DFT results

monoclinic Bi2CuRhO6 in #14 by r2SCAN → unit cell volume 249.0 Å³, number of formula units Z 2
orthorhombic Bi2MoO5I2 in #38 by r2SCAN+rVV10 → unit cell volume 443.8 Å³, number of atoms in the cell 20, volume per atom 22.19 Å³
Cs4PtPd in R-3m by r2SCAN → unit-cell volume (hexagonal axes) 843.2 Å³, number of atoms in the cell 18
AgNi4Sn in F-43m by PET-OMat-S (machine-learned potential) → cell volume 324.0 Å³, number of formula units Z 4, volume per atom 13.50 Å³
MgBe2S3 in Cc by PET-OMat-S (machine-learned potential) → volume of the unit cell (24 atoms) 408.2 Å³
hexagonal HfTa2Zr3N6 in #187 by PBEsol → cell volume 134.6 Å³, number of formula units Z 1, volume per atom 11.22 Å³
monoclinic Ba3Pb2SnS6 in #5 by r2SCAN → unit cell volume (24 atoms) 723.9 Å³
tetragonal LaZnSbO in #129 by SevenNet-0+D3(BJ) (machine-learned potential) → unit cell volume 166.6 Å³, number of atoms in the cell 8